Simulation summary

Formula & Space group & Theory & Remark & Result \\
\hline
orthorhombic WAu & Cmme, #67 & r2SCAN & - & unit cell volume (Z = 4) 133.2 Å³ \\
trigonal Mo$_2$Se$_3$Te & P3m1, #156 & SevenNet-l3i5+D3(BJ) (machine-learned potential) & - & cell volume 126.1 Å³; number of atoms in the cell 6 \\
monoclinic manganese diiodide & C2/m, #12 & rev-vdW-DF2 & - & volume of the unit cell 195.9 Å³; number of atoms in the cell 6 \\
LaBe2H7 & P21 & PBEsol & - & cell volume 190.4 Å³; number of formula units Z 2 \\
Heusler Fe$_2$TiAl & - & PBEsol & - & volume of the unit cell 190.9 Å³; number of atoms in the cell 16 \\
orthorhombic AuAg$_4$In & Cmmm, #65 & HSEsol & - & volume of the conventional unit cell 209.9 Å³; number of atoms in the cell 12 \\
monoclinic TiWGa$_6$ & C2/m, #12 & SevenNet-l3i5 (machine-learned potential) & doubtful: it relaxed to a cell whose proportions differ from the given one's by over 8% & volume of the conventional unit cell 248.1 Å³; number of atoms in the cell 16 \\
tetragonal PtCuGa$_4$ & P4/mmm, #123 & PET-OMat-S (machine-learned potential) & - & volume of the conventional unit cell 104.5 Å³; number of formula units Z 1 \\
SnSiO4 & P312 & CHGNet 0.3.0 (machine-learned potential) & - & unit-cell volume (24 atoms) 478.3 Å³; volume per atom 19.93 Å³ \\
cubic Sr$_4$Al$_6$O$_{13}$ & I$\bar{4}$3m, #217 & PBEsol & - & unit-cell volume 742.9 Å³; number of formula units Z 2 \\
rhombohedral TbMg$_7$ & R$\bar{3}$m, #166 & PBE & - & unit cell volume (hexagonal axes) 1144 Å³; number of atoms in the cell 48 \\
monoclinic NaMoP$_2$O$_7$ & P2$_1$/c, #14 & r2SCAN+U & - & unit-cell volume 551.3 Å³; number of formula units Z 4; volume per atom 12.53 Å³ \\
hcp cobalt & - & PBEsol & - & volume of the unit cell (2 atoms) 20.75 Å³ \\
trigonal Pb$_2$NH & P$\bar{3}$m1, #164 & PET-MAD-S 1.6 (machine-learned potential) & - & unit cell volume (Z = 1) 70.09 Å³ \\
D019 Ti$_3$In & P6$_3$/mmc, #194 & r2SCAN & - & cell volume V (8 atoms) 143.8 Å³ \\
GdCo2Ge2 & I4/mmm & PET-OMat-S (machine-learned potential) & - & unit cell volume (Z = 2) 161.7 Å³ \\